compound  space group  case  method  remark  result
Mg3ZnO4  R-3m  holes  HSE06 + spin-orbit coupling  -  S (600 K, doping 1e+18 cm⁻³) 778 uV/K; S (600 K, doping 1e+19 cm⁻³) 580 uV/K; S (600 K, doping 1e+20 cm⁻³) 382 uV/K; S (600 K, doping 1e+21 cm⁻³) 195 uV/K
Ga5P4Sb  Imm2  -  PBEsol  -  bulk elastic modulus 76 GPa
Nb3Ni5Sb5  C2  -  r²SCAN  -  hole effective mass along b 0.74 m₀; hole eff. mass (14° from bc-plane normal) 1.3 m₀; effective mass of holes at 14° to the c-axis 6.6 m₀
VTe2H  R3m  Nb substituting for V, 1 in 13  r²SCAN+D3(BJ)  -  substitution energy E_sub -0.87 eV
Ta2CrS5Se  Cm  sheet, 1 layer  PBEsol  -  magnetic moment per atom 0.22 μB/atom
BaAu11Ga  C2/m  -  r²SCAN  -  interband ε2 at 3 eV 8.9; interband ε2 at 5 eV 5.2
Ti6N7  R-3m  ISPIN = 1  r²SCAN  -  formation energy from the elements -1.68 eV/atom
YFe4Ge2  -  (100)-oriented slab, thickness ≈ 7 Å, Pb substituted for the outermost Ge  BEEF-vdW  -  magnetic moment per atom 0.85 μB/atom
TaPd6Cu3  P21/m  -  r²SCAN  -  formation energy from the elements -0.24 eV/atom
Hf3Zr2TiC4N2  P21/m  -  PBEsol  -  volume 11.8 A^3/atom
PdAuF5  P-1  temperature: 300 K  r²SCAN  -  50% thermal conductivity accumulation frequency 46 cm^-1; 90% thermal conductivity accumulation frequency 174 cm^-1
YMg2Cr3S8  R-3m  -  r²SCAN  -  ab-plane hole mass 3.9 m₀; c-axis hole effective mass 3.8 m₀
Y3TaPd12  P4/mmm  neutral palladium vacancy (site 3 of 5), 32 atoms per supercell, pure elements as reference  PET-OMAD-S (machine-learned potential)  -  ΔEf 1.80 eV
AgCuPd2F8  C2/m  -  r²SCAN+U  -  N(EF) 0.48 per eV per atom
NiRhSn2  Pnnm  -  r²SCAN  -  formation energy from the elements -0.34 eV/atom
NaAuCdSiS2Se2  P1  in the NaAgCdSiS2Se2 lattice  r²SCAN  -  average distance from each atom to its closest neighbor 2.322 angstrom; average distance from the Au site to its 4 nearest neighbors 2.741 angstrom
Y2Au2Al3  C2/m  -  r²SCAN  -  elastic stiffness C11 177 GPa; elastic stiffness C12 73.0 GPa; elastic stiffness C13 52.1 GPa; elastic stiffness C22 176 GPa; elastic stiffness C23 76.5 GPa; elastic stiffness C33 165 GPa
FeCrO3  R-3  -  r²SCAN+U  -  magnetic moment per atom 0.40 μB/atom
CsYCdSe3  Cmcm  lithium dopant on a cadmium site  r²SCAN+rVV10 with HSE06 band edges  further charges may be stable  no. of unpaired electrons for defect charge 0 1; no. of unpaired electrons for defect charge -1 0.00
Sc4Pt2Ag3  P-3m1  -  r²SCAN  -  interband ε2 at 0.5 eV 76; interband ε2 at 0.75 eV 69; interband ε2 at 1 eV 43; interband ε2 at 1.25 eV 25; interband ε2 at 1.5 eV 19; interband ε2 at 2 eV 11
BaHI  P4/nmm  -  r²SCAN+rVV10  -  bulk elastic modulus 30 GPa
InCr5Se8  C2/m  -  r²SCAN shifted to the HSE06 gap  -  n(589 nm) at 18° from c 3.09; index of refraction for b-polarized light (589 nm) 3.56; refractive index at 589 nm in a direction 33° from the a axis 3.97
TiRuPt  Cm  -  r²SCAN  -  lightness in the CIE L*a*b* color space 83; CIELAB a* (+ red, − green) -1; yellowness (b*) -1; chroma C* 1
MgZnPb2As4  I-4  -  HISS  -  volume 27.3 A^3/atom
SnPb2CGe2  I-4m2  -  r²SCAN  -  DOS within ~0.2 eV of EF 0.234 states/eV per atom
Mg2CdZnTe4  P-4m2  -  LDA+U  -  elastic tensor component C13 37.37 GPa; elastic tensor component C33 57.21 GPa; elastic tensor component C44 19.76 GPa; Poisson's ratio from the Hill-averaged bulk and shear moduli 0.346; polycrystalline longitudinal sound velocity 3.607 km/s; vt (polycrystal) 1.752 km/s
Cs3KPb4O6  R3  -  LDA  -  volume 23.9 A^3/atom
HfZrSSe3  Cm  2D form, 3-layer  rev-vdW-DF2  -  cleavage energy Ecl 0.33 J/m2
HfGe2  P3212  Ta substituting for Hf, 1 in 9  r²SCAN+SOC  -  DOS within ~0.4 eV of EF 0.319 states/eV per atom
Fe(110) bonded to PbO(001)  -  -  r²SCAN+rVV10  this method failed a lab check: a work of adhesion's change between two substrates  work of separation W_sep 1.00 J/m2; adhesion work (no more than twice the surface energy of the metal) 1.00 J/m2; contact angle (CA) 130 °
WMo2Cr  P4/mmm  -  r²SCAN  -  principal component of the electric field gradient at the chromium site -0.89 ×10²¹ V/m²; asymmetry parameter η of the Cr EFG tensor 0.00; Cr NQCC (absolute value) 3.24 MHz; highest pure quadrupole resonance frequency of chromium 1.62 MHz
RbKNa2SeS  Imm2  -  PBEsol  without LO-TO splitting  highest-frequency Γ mode without LO–TO splitting 226 cm^-1